First-principles data

HSE predicts that Ca2PdO4 (calcium palladium oxide) (space group Cmmm) has a cell volume V (14 atoms) of 199.8 Å³.

r2SCAN+U predicts that K2Mn2O3(SeO3)2 (space group R3m) has a cell volume V (hexagonal axes) of 620.1 Å³ and a number of atoms in the cell of 45.

r²SCAN predicts that SrCa2MoO6 (strontium calcium molybdenum oxide) (space group R3) has a cell volume V (hexagonal axes, Z = 3) of 409.5 Å³.

PET-MAD-S 1.6 (machine-learned potential) gives In2Au3Sb5 (indium gold antimonide) (space group R3m) a cell volume V (hexagonal axes, Z = 3) of 934.6 Å³ and a volume per atom of 31.15 Å³.

GGA-PBEsol gives tetragonal molybdenum dioxide a cell volume V of 67.51 Å³ and a number of atoms in the cell of 6.

GGA-PBEsol predicts that intermetallic RhCo3Al4 (space group P4/mmm) has a cell volume V (Z = 1) of 93.96 Å³.

optB88-vdW gives La2WS6 (lanthanum tungsten sulfide) (space group R-3) a cell volume V (hexagonal axes, 27 atoms) of 603.2 Å³ and a volume per atom of 22.34 Å³.

PET-OMat-S (machine-learned potential) predicts that In2AsSb2P5 (space group I-4m2) (remark: doubtful: it relaxed to a cell whose proportions differ from the given one's by over 8%) has a cell volume V of 513.1 Å³, a number of formula units Z of 2 and a volume per atom of 25.66 Å³.

r2SCAN+SOC predicts that intermetallic Sc6Ru5 (space group Immm) has a cell volume V of 389.2 Å³ and a number of formula units Z of 2.

HSEsol predicts that SrMg8Hg3Se12 (space group P1) has a cell volume V (24 atoms) of 658.1 Å³ and a volume per atom of 27.42 Å³.

r²SCAN predicts that TiRu2 (space group P-6m2) has a cell volume V of 86.05 Å³ and a number of formula units Z of 2.

PET-OMAD-S (machine-learned potential) predicts that CuRhO2 (copper rhodium oxide) (space group R-3m) has a cell volume V (hexagonal axes) of 120.6 Å³ and a number of formula units Z of 3.

EAM (force field) predicts that Zr4PtAg (space group P4/mmm) has a cell volume V (Z = 1) of 127.2 Å³.

r²SCAN gives intermetallic ZrTi2Mo (space group P4/mmm) a cell volume V of 72.48 Å³, a number of atoms in the cell of 4 and a volume per atom of 18.12 Å³.

HSEsol gives CsTl2F3 (cesium thallium fluoride) (space group Cmcm) a cell volume V (Z = 4) of 625.9 Å³.

GGA-PBEsol predicts that intermetallic AlAgZn (space group P-6m2) has a cell volume V of 48.09 Å³ and a number of formula units Z of 1.

SCAN predicts that wurtzite CdS (space group P63mc) has a cell volume V of 100.5 Å³ and a number of formula units Z of 2.

PET-OMat-S+D3(BJ) (machine-learned potential) gives CaMgSbI (space group R-3m) a cell volume V (hexagonal axes) of 774.3 Å³, a number of atoms in the cell of 24 and a volume per atom of 32.26 Å³.

r2SCAN+rVV10 gives Na2BaCaAs2 (sodium barium calcium arsenide) (space group P4/nmm) a cell volume V (12 atoms) of 326.2 Å³.

rVV10 gives intermetallic TaNb2MoCo2 (space group Fmm2) a cell volume V of 373.5 Å³ and a number of atoms in the cell of 24.

GGA-PBE gives Ag2MnTe2 (space group Ibam) a cell volume V (Z = 4) of 465.6 Å³.

WC predicts that Pt2Ni2GeSi3 (space group Pm) has a cell volume V (8 atoms) of 110.9 Å³ and a volume per atom of 13.87 Å³.

r2SCAN+rVV10 gives α-molybdenum(VI) oxide (space group Pnma) a cell volume V (16 atoms) of 197.8 Å³.

r²SCAN gives Ti2GaC MAX phase (space group P6_3/mmc) a cell volume V of 108.9 Å³, a number of atoms in the cell of 8 and a volume per atom of 13.61 Å³.